compound; space group; functional; result
La2Sn; I4/mmm; r2SCAN; density of states at the Fermi level with spin-orbit coupling 0.45 per eV per atom
YZrIr; P-62m; r2SCAN; "density of states at the Fermi level with spin-orbit coupling 0.84 per eV per atom; cohesive energy per atom with spin-orbit coupling (SOC) 6.11 eV per atom"